When tetragonal EuPtAl₂Ge [No. 107] is calculated with r²SCAN, the minimum platinum–aluminum bond distance d_min is 2.46 Å, the minimum platinum–germanium bond distance d_min is 2.53 Å and the minimum europium–germanium bond distance d_min is 3.13 Å. We ran GGA-PBEsol on monoclinic ordered Hf₀.₅Zr₀.₅V₅ [No. 12] ((001) in-plane biaxial strain of +0.8%) and found that its lowest ω_opt(Γ) (< 0 if imaginary) is -89.25 1/cm. We ran r²SCAN on hexagonal V₃GeC₂ [No. 194] and found that its maximum atomic magnetic moment μ_max is 0.40 μ_B, its spontaneous magnetization is 0.00 T, its Fermi-level spin polarization magnitude is 0.00 % and its energy change from FM to the most stable non-FM ordering is -5 meV per magnetic atom. When mobile holes (h⁺) in monoclinic Ba₆OSe₃S₂ [No. 12] is calculated with HSE06 + spin-orbit coupling, the largest ratio of power factor to scattering time at 300 K is 9.7 ×10¹⁰ W/(m K² s), the largest ratio of power factor to scattering time at 600 K is 27 ×10¹⁰ W/(m K² s) and the largest ratio of power factor to scattering time at 900 K is 39 ×10¹⁰ W/(m K² s). When tetragonal WCo₂Al₃ [No. 123] is calculated with DFT-LDA, the DOS within ~0.2 eV of EF is 0.523 states/eV per atom. When CaAg2Si2 [I4/mmm] (+2.4% biaxial strain in the (100) plane) is calculated with rVV10, the computed electronic band gap is 0.00 eV. We ran r²SCAN on tetragonal Pd₈In₂P [No. 123] and found that its partial DOS of Pd 4d states at EF per eV and Pd atom is 0.17, its partial DOS of In 5s states at EF per eV and In atom is 0.12, its partial DOS of In 5p states at EF per eV and In atom is 0.15 and its partial DOS of P 3p states at EF per eV and P atom is 0.25. When orthorhombic Fe₉Al₂B₉ [No. 63] is calculated with r²SCAN, the volume is 8.6 Å^3/atom. We ran r²SCAN on Pt5InSi [P4/mmm] and found that its root mean square atomic displacement (Pt, ∥ c, 298 K) is 0.070 Å, its u_rms of Pt perpendicular to c at 298 K is 0.074 Å, its root mean square atomic displacement (In, ∥ c, 298 K) is 0.079 Å, its u_rms of In perpendicular to c at 298 K is 0.077 Å, its root mean square atomic displacement (Si, ∥ c, 298 K) is 0.071 Å and its u_rms of Si perpendicular to c at 298 K is 0.070 Å. When hexagonal MoIr₇ [No. 187] (fixed MoCo₇ cell) is calculated with GGA-PBEsol, the Hill-averaged shear modulus GH is 438.8 GPa, the aggregate Young's modulus Y (VRH) is 1174 GPa, the elastic modulus C11 is 1860 GPa, the elastic modulus C12 is 855.1 GPa, the elastic modulus C13 is 840.5 GPa and the elastic modulus C33 is 2066 GPa. When a Ge-on-Bi substitution (Ge_{Bi}) in tetragonal Au₅CuBi [No. 123] (1-in-4 replacement) is calculated with GGA-PBEsol, the substitution energy is 0.55 eV. When orthorhombic Zr₃AuP [No. 63] is calculated with r²SCAN, the C_abs/V of a small sphere in water (400–700 nm) is 20 μm²/μm³ and the C_abs/V of a small sphere in water (700–1350 nm) is 4.5 μm²/μm³. When monoclinic Pb₂HgO₂F₂ [No. 12] is calculated with r²SCAN, the in-plane me* is 0.75 mₑ, the electron density-of-states effective mass is 1.1 mₑ, the effective density of states at the conduction band edge at 300 K is 2.9e+19 cm⁻³, the energy difference between the first and second conduction bands is 0.89 eV, the hole effective mass is 1.8 mₑ and the in-plane hole effective mass m*h,∥ is 2.4 mₑ. We ran HSE on tetragonal Ce₃Re₂N₆ [No. 139] and found that its computed electronic band gap is 0.00 eV. When BaSrAg [C2/m] is calculated with r²SCAN, the Vzz at the Ba nucleus is 2.78 ×10²¹ V/m², the η of the EFG at Ba is 0.89, the absolute value of the nuclear quadrupole coupling constant of barium is 15.8 MHz, the highest Ba NQR frequency is 8.91 MHz, the Vzz at the Sr nucleus is 2.07 ×10²¹ V/m² and the η of the EFG at Sr is 0.09. We ran r²SCAN on triclinic BaLaZnRuO₆ [No. 1] and found that its max. atomic-sphere spin moment ms is 1.53 μ_B.